HgSnS [P21/m]; r2SCAN's bands fitted to HSE06's (with spin-orbit coupling); band gap (+) or band overlap (−) of the band structure used, in HSE06 with SOC: -0.13 eV